Formula, Symmetry, Theory, Result
CsSnI2Br perovskite, P4/mmm, PBEsol, volume of the unit cell 219.9 Å³; number of atoms in the cell 5
Li6MnO4, P42/nmc, HSE06, volume of the unit cell (Z = 2) 200.6 Å³; volume per atom 9.120 Å³